Calculations on C9H15NOS (space group P-1) with r2SCAN+rVV10 shifted to the HSE06 gap yield a refractive index at long wavelengths of 1.71, an electronic permittivity of 2.93, a refractive index at 589 nm of 1.74, a birefringence at long wavelengths of 0.171, a birefringence at 589 nm of 0.190 and a Abbe number of 35.

With r2SCAN, we obtain for the Mg-Pt-Zn compound Mg4PtZn (space group F-43m) a nearest neighbours (Mg–Pt) of 2.63 Å, a nearest neighbours (Zn–Zn) of 2.77 Å and a nearest neighbours (Mg–Zn) of 2.79 Å.

Calculations on the thallium calcium iron fluoride Tl2CaFeF6 (space group I4/mmm) with r2SCAN+U yield a volume of 16.0 Å³/atom.

Calculations on Cs2ZrI4Br2 (space group C2/m) with r2SCAN+rVV10 yield an energy above hull of 24 meV/atom, a cohesive energy of 3.41 eV/atom, a density of 4.68 g/cm³ and a formation energy with spin-orbit coupling of -1.588 eV/atom.

Calculations on the cesium strontium magnesium sulfide Cs2SrMg2S4 (space group C2/m) (ε_biax = -0.8% in the (001) plane) with HSE06 yield a lattice constant a of 16.23 Å, a lattice constant b of 4.219 Å, a lattice constant c of 8.234 Å, a density of 3.303 g/cm³, a mean distance to the nearest neighbour of 2.733 Å and a shortest distance from S to its first shell of neighbours of 2.382 Å.

Calculations on the thallium tin selenide Tl2Sn2Se3 (space group C2/m) with HSE06 yield a calculated least direct gap of 0.62 eV, a calculated band gap with spin-orbit coupling of 0.08 eV and a calculated least direct gap with spin-orbit coupling of 0.51 eV.

Calculations on the Y-Zr compound YZr (space group Cmcm) with r2SCAN yield a volume of 27.9 Å³/atom.

Calculations on La6IrBr10 (space group P-1) with r2SCAN+rVV10 shifted to the HSE06 gap yield a refractive index at 589 nm (at 11° from a) of 1.71, a refractive index at 589 nm (at 26° from b) of 1.86 and a refractive index at 589 nm (at 49° from c) of 2.16.